1. SrVO3 on Ge(001): r²SCAN with HSE06 band edges (remark: this method failed its lab check) n-SBH 0.33 eV, p-SBH 0.33 eV
2. pyrochlore Er2V2O7: r²SCAN (remark: 4f moments left out) magnetization M 0.18 μB/atom